Crystal, Symmetry, Method, Result
ordered SrSn0.5Si0.5, #38, r²SCAN, (ρλ)_max (worst transport axis) 80.5 ×10⁻¹⁶ Ω m²
MnRhTiTe4, #1, r²SCAN, (ρλ)_max (worst transport axis) 88.5 ×10⁻¹⁶ Ω m²; transport spin polarisation 10 %
Ta3Nb4In, #123, r²SCAN, (ρλ)_max (worst transport axis) 9.28 ×10⁻¹⁶ Ω m²
MoSnSb, #70, r²SCAN, (ρλ)_max (worst transport axis) 30.0 ×10⁻¹⁶ Ω m²